compound; symmetry; method; remark; result
barium indium titanium oxide Ba2InTiO6; Fm-3m; DFT-r2SCAN; -; "conventional cell volume 558.8 Å³; number of formula units Z 4"
tetragonal HfO2; -; DFT-r2SCAN; -; cell volume (6 atoms) 65.60 Å³
Dy2PrFe3Ga; Cmcm; DFT-PBE; -; unit-cell volume (Z = 4) 560.6 Å³
SO2; Ama2; DFT-PBEsol; -; "conventional cell volume 176.4 Å³; number of formula units Z 4"
CoNi3Al4 intermetallic; P4/mmm; DFT-PBEsol; -; "unit cell volume 92.87 Å³; number of atoms in the cell 8"
Ca2OS; R-3m; DFT-HSE06; -; "conventional cell volume (hexagonal axes, 12 atoms) 218.0 Å³; volume per atom 18.17 Å³"
Ge4Se5O3; P1; DFT-HSE06; -; unit cell volume (Z = 1) 287.1 Å³
Ru3AlCo3; R3m; DFT-r2SCAN; "not the ground state; doubtful"; "cell volume V (hexagonal axes) 270.1 Å³; number of atoms in the cell 21"
bismuth indium oxide BiInO4; Cmmm; DFT-HSE06; -; volume of the unit cell (Z = 2) 158.5 Å³
CaAs2O6; P-31m; r2SCAN+rVV10; -; "unit cell volume (9 atoms) 102.3 Å³; volume per atom 11.37 Å³"
cesium cadmium arsenide Cs4CdAs2; R-3m; DFT-HSE06; -; "unit-cell volume (hexagonal axes) 1032 Å³; number of atoms in the cell 21"
sodium lanthanum actinium telluride Na4LaAc3Te8; R-3m; r2SCAN+rVV10; -; "conventional cell volume (hexagonal axes, Z = 3) 1717 Å³; volume per atom 35.78 Å³"
lanthanum scandium aluminum oxide LaScAl2O6; P-3m1; DFT-r2SCAN; -; "conventional cell volume (Z = 1) 118.4 Å³; volume per atom 11.84 Å³"
tin fluoride SnF4; I-43m; HSE06+D3; doubtful: two programs disagree under rVV10; "cell volume V 138.3 Å³; number of formula units Z 2; volume per atom 13.83 Å³"
iridium copper zinc silicide IrCuZn4Si2; P-6m2; DFT-PBEsol; -; cell volume V (8 atoms) 113.4 Å³
Ba2Pt intermetallic; P-3m1; DFT-PBEsol; -; "unit cell volume 128.4 Å³; number of atoms in the cell 3"
TaPb2CGe2; I-4m2; SevenNet-0 (machine-learned potential); -; "volume of the conventional unit cell (12 atoms) 292.8 Å³; volume per atom 24.40 Å³"
magnesium manganese chromium nitride MgMn2CrN4; Pmn21; DFT-r2SCAN; -; "volume of the unit cell 187.0 Å³; number of atoms in the cell 16"
calcium yttrium silver sulfide CaYAgS3; R3m; DFT-r2SCAN; -; cell volume V (hexagonal axes, 18 atoms) 419.9 Å³
Pt5Ni3; R-3m; DFT-PBEsol; -; "unit-cell volume (hexagonal axes, 24 atoms) 325.3 Å³; volume per atom 13.55 Å³"
calcium rhodium silicide CaRh2Si2; I4/mmm; DFT-r2SCAN; -; "conventional cell volume 166.0 Å³; number of atoms in the cell 10; volume per atom 16.60 Å³"
CdTeO4; Pmn21; MACE-MPA-0 (machine-learned potential); -; unit cell volume (Z = 2) 184.8 Å³
CaGeP2; I-42d; DFT-r2SCAN; -; unit-cell volume (16 atoms) 368.5 Å³
tolbachite (CuCl2); -; SCAN; -; "unit-cell volume 134.3 Å³; number of formula units Z 2; volume per atom 22.39 Å³"